First-principles data

| Crystal | Symmetry | Theory | Result |
|---|---|---|---|
| Ca2Ag4Ga3Sn | P-4m2 | r²SCAN | states at the Fermi level per eV per atom of its element (Ca 3d) 0.45; states at the Fermi level per eV per atom of its element (Ag 4d) 0.076; states at the Fermi level per eV per atom of its element (Ga 4s) 0.063; states at the Fermi level per eV per atom of its element (Ga 4p) 0.65; states at the Fermi level per eV per atom of its element (Sn 5s) 0.065; states at the Fermi level per eV per atom of its element (Sn 5p) 0.42 |
| BaSrZnF6 | P-31c | r²SCAN | quadrupole coupling size (Sr) 54.2 MHz; highest NQR line (Sr) 9.04 MHz; field gradient Vzz (Zn) 0.33 ×10²¹ V/m²; field gradient's asymmetry (Zn) 0.00; quadrupole coupling size (Zn) 0.971 MHz; highest NQR line (Zn) 0.291 MHz |